DFT results

crystal, space group, theory, HSE06 Rashba fraction of the VBM spin texture [%]
KCu2NbSe4 (potassium copper niobium selenide), Ama2, HSE06 with spin-orbit coupling, 0.00